Computed values

According to r²SCAN+U, Cr1 Li2 Mn1 O8 P2 (No. 11) has a manganese 3d occupation number per atom of 5.2, a centre of gravity of the occupied Mn 3d states with respect to the top of the valence band of -3.72 eV, a chromium 3d occupation number per atom of 4.4, a centre of gravity of the occupied Cr 3d states with respect to the top of the valence band of -1.80 eV, a phosphorus 3p occupation number per atom of 1.1 and a centre of gravity of the occupied P 3p states with respect to the top of the valence band of -8.06 eV.
According to r²SCAN+rVV10, Ba5P4 (Pnma) has a G of 19.1 GPa, a modulus of elasticity of 49.0 GPa, a Poisson coefficient of 0.28, a calculated density of 4.64 g cm⁻³, a bulk modulus under hydrostatic loading of 36.9 GPa and an A^U of 0.49.
According to DFT-r2SCAN, Mg1 Pr1 (No. 221) has a nearest-neighbour Pr–Mg distance of 3.40 angstrom.
According to r²SCAN with spin–orbit coupling, Si (elemental silicon) (remark: The undoped crystal's own electrons and holes change the coefficient by 10 μV/K or more up to 10¹⁹ per cm³ at 900 K, and the second set's often at heavier doping and lower temperature too. Those values hang on the gap, and on giving electrons and holes the same relaxation time. r2SCAN usually makes a gap too narrow. HSE06 gives these bands a gap of 1.13 eV) has an intrinsic S at T = 600 K (DOS scattering model) of -9 μV K⁻¹ and an intrinsic S at T = 900 K (DOS scattering model) of 17 μV K⁻¹.
At the r²SCAN+rVV10 level, SrCu2SnSe4 (copper strontium tin selenide) (No. 23) shows a volume of 24.9 Å³ per atom.
At the DFT-r2SCAN level, GaTi5Se8 (P1) shows a ΔH_f of -1.22 eV atom⁻¹.
According to a search for surface states (r²SCAN), Cu3 Ga1 In2 Se6 (No. 5) (remark: may differ on a face or cut of like energy) has a calculated band gap narrowing due to unoccupied surface states of 0.00 eV, a calculated energy by which filled surface states extend into the bandgap of 0.00 eV and a calculated total in-gap energy width of surface states of 0.00 eV.
According to DFT-PBEsol, Bi1 Br6 Cs1 Pb1 (No. 149) (remark: doubtful) has a m_h* (harmonic average over directions) of 8.543 m₀.
According to DFT-r2SCAN, CaAuInGa (Cmc21) has an absorption cross section per unit volume of a small sphere in water from 400 to 700 nm of 13 μm²/μm³ and an absorption cross section per unit volume of a small sphere in water from 700 to 1350 nm of 5.9 μm²/μm³.
According to vdW-DF, Rb1 Sc1 Se2 (No. 166) has a min. optical phonon freq. at Γ (imag. as negative) of 74.26 cm^-1.
At the r²SCAN+DMFT at 600 K with a fixed double counting level, C1 Co6 Pt2 (No. 225) (double counting: fixed, bands: r2scan, kelvin: 600) shows a magnetic-ion character at the poorer band edge in DMFT, set to 0 if gapless or if a wide band determines the gap of 0.00 % and a mean persistent Co moment (DMFT) of 0.55 μB.
At the DFT-r2SCAN level, Co2 Ga4 Rh1 (No. 139) shows a N_3d(E_F) of Co in states/(eV·Co atom) of 0.64, a N_4d(E_F) of Rh in states/(eV·Rh atom) of 0.28, a N_4s(E_F) of Ga in states/(eV·Ga atom) of 0.024 and a N_4p(E_F) of Ga in states/(eV·Ga atom) of 0.20.